Calculated properties

At the r2SCAN + spin-orbit coupling level, MgMoN2 (P63/mmc) (remark: The undoped crystal's own electrons and holes change the coefficient by 10 μV/K or more up to 10¹⁸ per cm³ at 900 K, and the second set's often at heavier doping and lower temperature too. Those values hang on the gap, and on giving electrons and holes the same relaxation time. r2SCAN usually makes a gap too narrow. HSE06 gives these bands a gap of 1.24 eV) shows a 600 K intrinsic carrier concentration of 2.7e+16 cm^-3 and a 900 K intrinsic carrier concentration of 7.2e+17 cm^-3. At the HSE06 + spin-orbit coupling level, half-Heusler BiCuMg (F-43m) shows a 300 K intrinsic carrier concentration of 1.3e+21 cm^-3, a 600 K intrinsic carrier concentration of 1.3e+21 cm^-3 and a 900 K intrinsic carrier concentration of 1.3e+21 cm^-3. According to HSE06 + spin-orbit coupling, monoclinic In3AsSe3 (Cm) has a 600 K intrinsic carrier concentration of 4.1e+15 cm^-3 and a 900 K intrinsic carrier concentration of 1.4e+17 cm^-3. At the r2SCAN + spin-orbit coupling level, cubic Pd3SrO4 (Pm-3n) (remark: The undoped crystal's own electrons and holes change the coefficient by 10 μV/K or more up to 10²⁰ per cm³ at 300 K, up to 10²¹ at 600 K and up to 10²¹ at 900 K, and the second set's often at heavier doping and lower temperature too. Those values, of which some even have their sign reversed, hang on the overlap, and on giving electrons and holes the same relaxation time. r2SCAN can close a real gap) shows a 300 K intrinsic carrier concentration of 1.9e+20 cm^-3, a 600 K intrinsic carrier concentration of 3.9e+20 cm^-3 and a 900 K intrinsic carrier concentration of 6.2e+20 cm^-3. At the r2SCAN + spin-orbit coupling level, tetragonal NdTe2 (P4/nmm) (remark: The undoped crystal's own electrons and holes change the coefficient by 10 μV/K or more up to 10²⁰ per cm³ at 300 K, up to 10²¹ at 600 K and up to 10²¹ at 900 K, and the second set's often at heavier doping and lower temperature too. Those values, of which some even have their sign reversed, hang on the overlap, and on giving electrons and holes the same relaxation time. r2SCAN can close a real gap) shows a 300 K intrinsic carrier concentration of 2.7e+21 cm^-3, a 600 K intrinsic carrier concentration of 2.7e+21 cm^-3 and a 900 K intrinsic carrier concentration of 2.7e+21 cm^-3. At the r2SCAN + spin-orbit coupling level, B1 CaPo (remark: The undoped crystal's own electrons and holes change the coefficient by 10 μV/K or more up to 10¹⁸ per cm³ at 900 K, and the second set's often at heavier doping and lower temperature too. Those values hang on the gap, and on giving electrons and holes the same relaxation time. r2SCAN usually makes a gap too narrow. HSE06 gives these bands a gap of 1.21 eV) shows a 600 K intrinsic carrier concentration of 3.6e+15 cm^-3 and a 900 K intrinsic carrier concentration of 1.6e+17 cm^-3. According to HSE06 + spin-orbit coupling, cubic AuBa2Sb (Fm-3m) has a 600 K intrinsic carrier concentration of 1.6e+16 cm^-3 and a 900 K intrinsic carrier concentration of 5.9e+17 cm^-3. At the HSE06 + spin-orbit coupling level, triclinic CuBiS (P1) shows a 300 K intrinsic carrier concentration of 1.4e+20 cm^-3, a 600 K intrinsic carrier concentration of 1.8e+20 cm^-3 and a 900 K intrinsic carrier concentration of 2.5e+20 cm^-3. At the r2SCAN + spin-orbit coupling level, orthorhombic GaSrAs (Pnma) (remark: The undoped crystal's own electrons and holes change the coefficient by 10 μV/K or more up to 10²⁰ per cm³ at 300 K, up to 10²⁰ at 600 K and up to 10²⁰ at 900 K, and the second set's often at heavier doping and lower temperature too. Those values hang on the overlap, and on giving electrons and holes the same relaxation time. r2SCAN can close a real gap. HSE06 gives these bands no gap) shows a 300 K intrinsic carrier concentration of 3.9e+19 cm^-3, a 600 K intrinsic carrier concentration of 7.8e+19 cm^-3 and a 900 K intrinsic carrier concentration of 1.4e+20 cm^-3. According to r2SCAN + spin-orbit coupling, SrSb2 (P21/m) (remark: The undoped crystal's own electrons and holes change the coefficient by 10 μV/K or more up to 10¹⁹ per cm³ at 300 K, up to 10²⁰ at 600 K and up to 10²⁰ at 900 K, and the second set's often at heavier doping and lower temperature too. Those values, of which some even have their sign reversed, hang on the gap, and on giving electrons and holes the same relaxation time. r2SCAN usually makes a gap too narrow. HSE06 gives these bands a gap of 0.07 eV) has a 300 K intrinsic carrier concentration of 5.4e+18 cm^-3, a 600 K intrinsic carrier concentration of 3.9e+19 cm^-3 and a 900 K intrinsic carrier concentration of 1.1e+20 cm^-3. According to HSE06 + spin-orbit coupling, In3AsS3 (Cm) has a 900 K intrinsic carrier concentration of 1.8e+16 cm^-3. At the HSE06 + spin-orbit coupling level, rhombohedral Sb2SeS2 (R-3m) shows a 600 K intrinsic carrier concentration of 3e+16 cm^-3 and a 900 K intrinsic carrier concentration of 7.9e+17 cm^-3. According to r2SCAN + spin-orbit coupling, monoclinic GaCa2GeN (P21/m) (remark: The undoped crystal's own electrons and holes change the coefficient by 10 μV/K or more up to 10¹⁹ per cm³ at 300 K, up to 10¹⁹ at 600 K and up to 10²⁰ at 900 K, and the second set's often at heavier doping and lower temperature too. Those values hang on the gap, and on giving electrons and holes the same relaxation time. r2SCAN usually makes a gap too narrow. HSE06 gives these bands a gap of 0.42 eV) has a 300 K intrinsic carrier concentration of 2.5e+18 cm^-3, a 600 K intrinsic carrier concentration of 2e+19 cm^-3 and a 900 K intrinsic carrier concentration of 5.2e+19 cm^-3. At the HSE06 + spin-orbit coupling level, hexagonal CuBaAs (P63/mmc) shows a 300 K intrinsic carrier concentration of 8.6e+17 cm^-3, a 600 K intrinsic carrier concentration of 7.6e+18 cm^-3 and a 900 K intrinsic carrier concentration of 2.3e+19 cm^-3. According to HSE06 + spin-orbit coupling, orthorhombic MgB4 (Pnma) has a 600 K intrinsic carrier concentration of 7.9e+16 cm^-3 and a 900 K intrinsic carrier concentration of 1.3e+18 cm^-3. According to HSE06 + spin-orbit coupling, stannite Cu2ZnSiTe4 (I-42m) has a 600 K intrinsic carrier concentration of 6.6e+15 cm^-3 and a 900 K intrinsic carrier concentration of 2.1e+17 cm^-3. At the HSE06 + spin-orbit coupling level, Cu2HgSiTe2Se2 (C2) shows a 600 K intrinsic carrier concentration of 5.7e+15 cm^-3 and a 900 K intrinsic carrier concentration of 1.8e+17 cm^-3. At the r2SCAN + spin-orbit coupling level, IrPTe (P213) (remark: The undoped crystal's own electrons and holes change the coefficient by 10 μV/K or more up to 10¹⁸ per cm³ at 900 K, and the second set's often at heavier doping and lower temperature too. Those values hang on the gap, and on giving electrons and holes the same relaxation time. r2SCAN usually makes a gap too narrow. HSE06 gives these bands a gap of 1.45 eV) shows a 600 K intrinsic carrier concentration of 3.6e+15 cm^-3 and a 900 K intrinsic carrier concentration of 2.2e+17 cm^-3. According to r2SCAN + spin-orbit coupling, SrCuSbOSe2 (P21/m) (remark: The undoped crystal's own electrons and holes change the coefficient by 10 μV/K or more up to 10¹⁸ per cm³ at 900 K, and the second set's often at heavier doping and lower temperature too. Those values hang on the gap, and on giving electrons and holes the same relaxation time. r2SCAN usually makes a gap too narrow. HSE06 gives these bands a gap of 1.78 eV) has a 600 K intrinsic carrier concentration of 2.4e+15 cm^-3 and a 900 K intrinsic carrier concentration of 2.1e+17 cm^-3. According to HSE06 + spin-orbit coupling, hexagonal GaMgY (P-62m) has a 300 K intrinsic carrier concentration of 2.3e+20 cm^-3, a 600 K intrinsic carrier concentration of 2.6e+20 cm^-3 and a 900 K intrinsic carrier concentration of 3.3e+20 cm^-3. At the r2SCAN + spin-orbit coupling level, monoclinic HfAg2Ba2Se5 (C2/m) (remark: The undoped crystal's own electrons and holes change the coefficient by 10 μV/K or more up to 10¹⁸ per cm³ at 600 K and up to 10¹⁹ at 900 K, and the second set's often at heavier doping and lower temperature too. Those values, of which some even have their sign reversed, hang on the gap, and on giving electrons and holes the same relaxation time. r2SCAN usually makes a gap too narrow. HSE06 gives these bands a gap of 0.85 eV) shows a 300 K intrinsic carrier concentration of 2.4e+15 cm^-3, a 600 K intrinsic carrier concentration of 5.4e+17 cm^-3 and a 900 K intrinsic carrier concentration of 4.6e+18 cm^-3. According to HSE06 + spin-orbit coupling, CaYAgSe3 (P21/m) has a 900 K intrinsic carrier concentration of 6e+15 cm^-3. At the r2SCAN + spin-orbit coupling level, Ba2CdUO6 (Fm-3m) shows a 900 K intrinsic carrier concentration of 5.5e+16 cm^-3. According to r2SCAN + spin-orbit coupling, tetragonal SnAg2CaS4 (I-42m) has a 900 K intrinsic carrier concentration of 1.5e+16 cm^-3. According to HSE06 + spin-orbit coupling, In2GaAs3 (I-4m2) has a 300 K intrinsic carrier concentration of 7.4e+13 cm^-3, a 600 K intrinsic carrier concentration of 3.4e+16 cm^-3 and a 900 K intrinsic carrier concentration of 3.7e+17 cm^-3. According to HSE06 + spin-orbit coupling, MgCu4Sn (F-43m) has a 300 K intrinsic carrier concentration of 1.6e+21 cm^-3, a 600 K intrinsic carrier concentration of 1.6e+21 cm^-3 and a 900 K intrinsic carrier concentration of 1.6e+21 cm^-3. At the HSE06 + spin-orbit coupling level, zinc-blende GeSi shows a 600 K intrinsic carrier concentration of 2.5e+15 cm^-3 and a 900 K intrinsic carrier concentration of 1.4e+17 cm^-3. According to r2SCAN + spin-orbit coupling, tetragonal Nb2Bi2BaO9 (I4/mmm) has a 900 K intrinsic carrier concentration of 2e+15 cm^-3. At the HSE06 + spin-orbit coupling level, BaAu2GeSe2S2 (C2) shows a 900 K intrinsic carrier concentration of 8.8e+15 cm^-3. At the r2SCAN + spin-orbit coupling level, MgSnSb2 (I-42d) (remark: The undoped crystal's own electrons and holes change the coefficient by 10 μV/K or more up to 10¹⁹ per cm³ at 900 K, and the second set's often at heavier doping and lower temperature too. Those values hang on the gap, and on giving electrons and holes the same relaxation time. r2SCAN usually makes a gap too narrow. HSE06 gives these bands a gap of 0.85 eV) shows a 600 K intrinsic carrier concentration of 3.3e+16 cm^-3 and a 900 K intrinsic carrier concentration of 8.3e+17 cm^-3. At the r2SCAN + spin-orbit coupling level, B20 RuGe (remark: The undoped crystal's own electrons and holes change the coefficient by 10 μV/K or more up to 10²⁰ per cm³ at 300 K, up to 10²¹ at 600 K and up to 10²¹ at 900 K, and the second set's often at heavier doping and lower temperature too. Those values, of which some even have their sign reversed, hang on the gap, and on giving electrons and holes the same relaxation time. HSE06 gives these bands a gap of 0.52 eV) shows a 300 K intrinsic carrier concentration of 5.2e+19 cm^-3, a 600 K intrinsic carrier concentration of 3.8e+20 cm^-3 and a 900 K intrinsic carrier concentration of 8.8e+20 cm^-3. According to r2SCAN + spin-orbit coupling, Ba2Ca2Sb2O (I4/mmm) (remark: The undoped crystal's own electrons and holes change the coefficient by 10 μV/K or more up to 10¹⁸ per cm³ at 600 K and up to 10¹⁹ at 900 K, and the second set's often at heavier doping and lower temperature too. Those values hang on the gap, and on giving electrons and holes the same relaxation time. r2SCAN usually makes a gap too narrow. HSE06 gives these bands a gap of 0.72 eV) has a 300 K intrinsic carrier concentration of 2e+14 cm^-3, a 600 K intrinsic carrier concentration of 9.8e+16 cm^-3 and a 900 K intrinsic carrier concentration of 1.1e+18 cm^-3.